Calculated properties

PBEsol predicts that CsCl-type FeCo has a total magnetic moment per atom of 2.21 μB/atom. In the lab, it shows a saturation moment per atom of 2.35 μB (CuZn type, 0 K, ordered state).